Computed values

Within G0W0 with spin-orbit coupling, Na2ZnSi3O8 (space group P21) is found to have a calculated band gap of 7.5 eV.

NaAg2PS4 (space group I-42m) was studied in DFT (PBEsol), where its calculated band gap equals 1.5 eV.